1. chalcopyrite BeSnAs2: r²SCAN crystal density 5.18 g cm⁻³, energy relative to competing phases -73 meV/atom, E_coh 3.45 eV atom⁻¹
2. Pd2P2O7 in C2/m: r²SCAN crystal density 3.89 g cm⁻³, E_coh 4.78 eV atom⁻¹
3. NH2BrO4 in P1: r2SCAN+D4 crystal density 2.48 g cm⁻³, energy relative to competing phases 60 meV/atom
4. Mn3(CO3)F5 in P-62m: r2SCAN+U crystal density 3.86 g cm⁻³, energy relative to competing phases 182 meV/atom, density of states at the Fermi energy 0.11 per eV per atom
5. LiMgPtSb in F-43m: GGA-PBE crystal density 8.12 g cm⁻³, E_coh 3.28 eV atom⁻¹, density of states at the Fermi energy 0.33 per eV per atom
6. SrCd2P2 in P-3m1: r²SCAN crystal density 5.18 g cm⁻³, E_coh 2.89 eV atom⁻¹
7. SbNH3Cl5 in P1: optB86b-vdW crystal density 2.63 g cm⁻³
8. VBeB2 in Cmcm: r²SCAN crystal density 4.40 g cm⁻³, E_coh 5.75 eV atom⁻¹, density of states at the Fermi energy 0.40 per eV per atom
9. LiMnSe2 in P4/mmm: r²SCAN crystal density 4.96 g cm⁻³, energy relative to competing phases 97 meV/atom, E_coh 3.39 eV atom⁻¹, density of states at the Fermi energy 0.35 per eV per atom
10. Mo3Re2B4C3 in P-6m2: r²SCAN crystal density 10.51 g cm⁻³, energy relative to competing phases 105 meV/atom, E_coh 6.86 eV atom⁻¹, density of states at the Fermi energy 0.32 per eV per atom
11. ZnP2O6 in C2: r²SCAN crystal density 2.45 g cm⁻³, energy relative to competing phases 44 meV/atom, E_coh 4.98 eV atom⁻¹ [lab value: ZnP2O6 (amorphous): density 2.88 g/cm³ (melt-quenched glass)]
12. Pb2Os(CN)6 in P-3: r2SCAN+rVV10 crystal density 5.09 g cm⁻³, energy relative to competing phases 147 meV/atom, E_coh 5.86 eV atom⁻¹
13. PaIr3B2 in P6/mmm: r²SCAN crystal density 16.92 g cm⁻³, energy relative to competing phases -38 meV/atom, E_coh 7.37 eV atom⁻¹, density of states at the Fermi energy 0.26 per eV per atom
14. Ca2ThS3 in C2/m: r²SCAN crystal density 4.88 g cm⁻³, E_coh 5.41 eV atom⁻¹, density of states at the Fermi energy 0.254 per eV per atom
15. Ba2SiP4 in I-42d: r2SCAN+rVV10 crystal density 3.93 g cm⁻³, energy relative to competing phases -24 meV/atom, E_coh 4.32 eV atom⁻¹
16. BaThN2 in R-3m: r²SCAN crystal density 8.29 g cm⁻³, energy relative to competing phases 28 meV/atom, E_coh 5.79 eV atom⁻¹
17. CaCoNi2 in R-3m: r²SCAN crystal density 6.15 g cm⁻³, energy relative to competing phases 68 meV/atom, E_coh 4.05 eV atom⁻¹, density of states at the Fermi energy 0.79 per eV per atom
18. La2N in I4_1/amd: GGA-PBEsol crystal density 6.75 g cm⁻³, density of states at the Fermi energy 0.89 per eV per atom
19. Ca2ReGeC in Pnma: GGA-PBE crystal density 5.00 g cm⁻³, energy relative to competing phases 415 meV/atom, E_coh 4.62 eV atom⁻¹, density of states at the Fermi energy 0.28 per eV per atom
20. ordered Ga2Ge0.5Si0.5S2 in P3m1: r2SCAN+D4 crystal density 3.88 g cm⁻³, energy relative to competing phases 31 meV/atom
21. RbAgF3 in I4/mcm: r²SCAN crystal density 5.03 g cm⁻³, energy relative to competing phases -32 meV/atom, E_coh 3.32 eV atom⁻¹, density of states at the Fermi energy 0.22 per eV per atom
22. NiCN2 in Pnnm: r2SCAN+rVV10 crystal density 4.36 g cm⁻³, E_coh 5.47 eV atom⁻¹
23. Li4SnS4 in I41: r²SCAN crystal density 2.48 g cm⁻³, energy relative to competing phases 73 meV/atom, E_coh 3.51 eV atom⁻¹ [lab value: Li4SnS4 (orthorhombic, Pnma): density 2.552 g/cm³ (X-ray density)]
24. KNi2S2 in I4/mmm: r²SCAN crystal density 4.06 g cm⁻³, energy relative to competing phases 41 meV/atom, E_coh 3.95 eV atom⁻¹, density of states at the Fermi energy 0.58 per eV per atom